Calculated properties

1. CsGeAs (P3m1): PBEsol+D3 frequency of the lowest Γ-point optical mode (negative values denote imaginary frequencies) 67.51 1/cm